Computed values

Q: What does PBEsol give for low-cristobalite AlPO4 in C2221?
A: The energy difference ΔE with respect to the Cmcm phase is -41.81 meV atom⁻¹.

Task: estimate the optB88-vdW result for CaZn in #123 (remark: doubtful).
Answer: energy difference ΔE with respect to the Cmcm phase 31.72 meV atom⁻¹

Q: What does LDA give for AlCu in #166 (remark: doubtful: it includes the strain energy of another functional's geometry)?
A: The energy difference ΔE with respect to the Cmcm phase is 84.21 meV atom⁻¹.

Task: estimate the GFN1-xTB (tight binding) result for CV3 in #59.
Answer: energy difference ΔE with respect to the Cmcm phase -34.67 meV atom⁻¹